Simulation summary

According to PBEsol, Pb2TiSnO6 (I4/m) has a unit cell volume (Z = 2) of 254.8 Å³.
At the PBEsol level, HgSe5Sn4 (I4/m) shows a unit cell volume (Z = 2) of 511.2 Å³.
At the r2SCAN level, Au17Ba2 (R-3m) shows a unit cell volume (hexagonal axes) of 1163 Å³ and a number of atoms in the cell of 57.
At the SevenNet-l3i5+D3(BJ) (machine-learned potential) level, zirconium tetraiodide (P2/c) shows a unit cell volume of 389.0 Å³ and a number of formula units Z of 2.
According to r2SCAN, Cm(CO3)F (P-62m) has a unit cell volume of 211.5 Å³ and a number of atoms in the cell of 18.
At the r²SCAN+rVV10 level, marcasite iron disulfide (Pnnm) shows a unit cell volume of 80.21 Å³ and a number of atoms in the cell of 6.
At the optB88-vdW level, rhodium (Fm-3m) shows a unit cell volume of 57.03 Å³, a number of atoms in the cell of 4 and a volume per atom of 14.26 Å³.
According to r2SCAN, Au2OZr5 (I4/mmm) has a unit cell volume of 299.5 Å³ and a number of atoms in the cell of 16.